First-principles data

formula, space group, method, remark, result
rhombohedral CaZnNI, "R3m, #160", PET-OMat-S (machine-learned potential), -, cell volume (hexagonal axes) 238.2 Å³; number of formula units Z 3
monoclinic Cd3HgSe3Te, "Cm, #8", HSE, -, cell volume (16 atoms) 489.7 Å³
tetragonal Sb, "I4/mmm, #139", r²SCAN, doubtful: it relaxed to a cell whose proportions differ from the given one's by over 8%, unit cell volume 55.51 Å³; number of atoms in the cell 2; volume per atom 27.75 Å³
rhombohedral MnSnTi2O6, "R3, #146", GGA-PBEsol, -, "conventional cell volume (hexagonal axes, 30 atoms) 339.5 Å³"
orthorhombic Ba3SrZr4O12, "Cmcm, #63", r²SCAN, -, conventional cell volume 1172 Å³; number of formula units Z 4
orthorhombic Ta2Mo5Co, "Pmmm, #47", EAM (force field), -, unit cell volume (Z = 1) 125.8 Å³
rhombohedral CsDyO2, "R-3m, #166", r²SCAN, -, cell volume V (hexagonal axes) 223.2 Å³; number of atoms in the cell 12; volume per atom 18.60 Å³
gamma-Si3N4, Fd-3m, rVV10, -, unit cell volume 479.4 Å³; number of formula units Z 8
monoclinic FePtTe4, "P2/m, #10", r²SCAN+rVV10, -, cell volume V 148.2 Å³; number of formula units Z 1
tetragonal MgRh2O6, "P4_2/mnm, #136", r²SCAN, -, unit cell volume 187.2 Å³; number of formula units Z 2
tetragonal MnPd2Zn, "I4/mmm, #139", r²SCAN, -, unit cell volume 114.8 Å³; number of formula units Z 2
cementite (Fe3C), -, B3LYP, -, volume of the unit cell (Z = 4) 166.4 Å³; volume per atom 10.40 Å³
triclinic Nb3W2Mo2, "P-1, #2", r²SCAN, -, unit cell volume 116.1 Å³; number of atoms in the cell 7
monoclinic Na4Eu2GeAs4, "Cc, #9", PBE+U, -, unit cell volume 1201 Å³; number of atoms in the cell 44
SnCd3SSe3, R3m, rev-vdW-DF2, -, "conventional cell volume (hexagonal axes, Z = 3) 576.7 Å³"
hexagonal Hf6ZnBi2, "P-62m, #189", HSE, -, cell volume 197.6 Å³; number of formula units Z 1
tetragonal Y5AsTe4, "I4/mmm, #139", r²SCAN+rVV10, -, volume of the conventional unit cell (Z = 2) 561.4 Å³
orthorhombic Cs2Sn2Br5Cl, "Pmc2_1, #26", Hartree-Fock, -, unit cell volume 879.1 Å³; number of atoms in the cell 20; volume per atom 43.95 Å³
Ge2SiN4, Pm, PET-OMAD-S (machine-learned potential), -, volume of the unit cell (Z = 2) 163.9 Å³
tetragonal Ta10W8CoRu, "I4/mmm, #139", SevenNet-l3i5 (machine-learned potential), -, unit cell volume 667.3 Å³; number of formula units Z 2; volume per atom 16.68 Å³
cubic Ba2MnIrO6, "Fm-3m, #225", r²SCAN+U, -, unit cell volume 543.6 Å³; number of formula units Z 4; volume per atom 13.59 Å³
rhombohedral NiAg6, "R-3m, #166", GGA-PBEsol, -, "cell volume V (hexagonal axes, Z = 3) 332.1 Å³"
monoclinic HfMoO4, "P2/c, #13", r²SCAN+U, -, unit cell volume (12 atoms) 143.4 Å³; volume per atom 11.95 Å³
tetragonal InTaO4, "I4_1md, #109", r²SCAN, -, conventional cell volume 295.4 Å³; number of atoms in the cell 24